[PBEsol] WZr2Hf2C5 (space group R-3m), biaxial ε_∥ = +1%, (0001) plane: out-of-plane strain normal to (0001) = -0.652 %
[PBEsol] AlTi2C MAX phase (space group P6_3/mmc), biaxial ε_∥ = -1%, (0001) plane: out-of-plane strain normal to (0001) = 0.459 %
[PBEsol] α-quartz SiO2 (space group P3121), +2.4% biaxial strain in the (0001) plane: out-of-plane strain normal to (0001) = -0.320 %
[PBEsol] kotulskite (PdTe), biaxial ε_∥ = -1.5%, (0001) plane: out-of-plane strain normal to (0001) = 1.634 %
[PBEsol] YScGaN3 (space group P3m1), -2.25% biaxial strain in the (0001) plane: out-of-plane strain normal to (0001) = 1.189 %
[PBEsol] ilmenite-type NbLiO3 (space group R-3), biaxial ε_∥ = -2.4%, (0001) plane: out-of-plane strain normal to (0001) = 0.914 %
[PBEsol] layered RhLiO2, biaxial ε_∥ = -2%, (0001) plane: out-of-plane strain normal to (0001) = 1.942 %
[rev-vdW-DF2] Ge2STe (space group R3m), biaxial ε_∥ = +1.5%, (0001) plane: out-of-plane strain normal to (0001) = -1.760 %
[PBEsol] O3-RhNaO2 (space group R-3m), biaxial ε_∥ = -4.5%, (0001) plane: out-of-plane strain normal to (0001) = 4.555 %
[PBEsol] Na3As-type Na3P, biaxial ε_∥ = +2%, (0001) plane: out-of-plane strain normal to (0001) = -0.382 %
[PBEsol] wurtzite AlN (space group P6_3mc), biaxial ε_∥ = -2%, (0001) plane: out-of-plane strain normal to (0001) = 1.136 %
[PBEsol] Zn2STe (space group P3m1), biaxial ε_∥ = -3%, (0001) plane: out-of-plane strain normal to (0001) = 1.823 %